Computed values

According to r2SCAN meta-GGA, ZnAuLa4 [Pnma, No. 62] has a unit cell volume (Z = 4) of 737.5 Å³ and a volume per atom of 30.73 Å³.